Computed values

Y4AsPS2 [P2/m, no. 10] was studied in r²SCAN, where its single-crystal elastic constant C46 equals 21.9 GPa. Within r²SCAN, Mo2Rh3Pt3 [Pm, no. 6] is found to have a single-crystal elastic constant C11 of 443 GPa, a single-crystal elastic constant C12 of 218 GPa, a single-crystal elastic constant C13 of 201 GPa, a single-crystal elastic constant C22 of 467 GPa, a single-crystal elastic constant C23 of 211 GPa and a single-crystal elastic constant C33 of 442 GPa. Within r²SCAN, La2Pd6Sb [C2/m] is found to have a single-crystal elastic constant C11 of 154 GPa, a single-crystal elastic constant C12 of 94.7 GPa, a single-crystal elastic constant C13 of 94.2 GPa, a single-crystal elastic constant C22 of 167 GPa, a single-crystal elastic constant C23 of 102 GPa and a single-crystal elastic constant C33 of 145 GPa. V3W3Ge2 [R32, no. 155] was studied in r²SCAN, where its single-crystal elastic constant C11 equals 418 GPa, its single-crystal elastic constant C12 equals 150 GPa, its single-crystal elastic constant C13 equals 164 GPa, its single-crystal elastic constant C33 equals 403 GPa, its single-crystal elastic constant C44 equals 152 GPa and its single-crystal elastic constant C14 equals 26.5 GPa. Within r²SCAN, LaMgZn17 [R3m, no. 160] is found to have a single-crystal elastic constant C11 of 147 GPa, a single-crystal elastic constant C12 of 56.1 GPa, a single-crystal elastic constant C13 of 51.4 GPa, a single-crystal elastic constant C33 of 130 GPa, a single-crystal elastic constant C44 of 43.5 GPa and a single-crystal elastic constant C14 of 1.6 GPa. Within r²SCAN, Ba2Sr2CaTi5O15 [Pm, no. 6] is found to have a single-crystal elastic constant C44 of 82.9 GPa, a single-crystal elastic constant C55 of 51.1 GPa, a single-crystal elastic constant C66 of 110 GPa, a single-crystal elastic constant C15 of -11.4 GPa, a single-crystal elastic constant C25 of -6.9 GPa and a single-crystal elastic constant C35 of -40.4 GPa. Within r2SCAN+U, Cr3O5 [C2/c] is found to have a single-crystal elastic constant C11 of 328 GPa, a single-crystal elastic constant C12 of 135 GPa, a single-crystal elastic constant C13 of 147 GPa, a single-crystal elastic constant C22 of 413 GPa, a single-crystal elastic constant C23 of 133 GPa and a single-crystal elastic constant C33 of 376 GPa. CuInZrTe3 [P2_1/m, no. 11] was studied in r2SCAN+rVV10, where its single-crystal elastic constant C46 equals -4.4 GPa. SiPN3 [P2_1, no. 4] was studied in r²SCAN, where its single-crystal elastic constant C11 equals 257 GPa, its single-crystal elastic constant C12 equals 29.9 GPa, its single-crystal elastic constant C13 equals 77.0 GPa, its single-crystal elastic constant C22 equals 371 GPa, its single-crystal elastic constant C23 equals 52.5 GPa and its single-crystal elastic constant C33 equals 407 GPa. Within r²SCAN, TaNi2Ir [Amm2] is found to have a single-crystal elastic constant C44 of 131 GPa, a single-crystal elastic constant C55 of 83.1 GPa and a single-crystal elastic constant C66 of 101 GPa. Zr3Rh2Pd [P4/mmm, no. 123] was studied in r²SCAN, where its single-crystal elastic constant C11 equals 174 GPa, its single-crystal elastic constant C12 equals 162 GPa, its single-crystal elastic constant C13 equals 153 GPa, its single-crystal elastic constant C33 equals 197 GPa, its single-crystal elastic constant C44 equals 38.6 GPa and its single-crystal elastic constant C66 equals 38.8 GPa. Within r²SCAN, Pt2AlO6 [Pnnm, no. 58] is found to have a single-crystal elastic constant C44 of 116 GPa, a single-crystal elastic constant C55 of 88.7 GPa and a single-crystal elastic constant C66 of 116 GPa.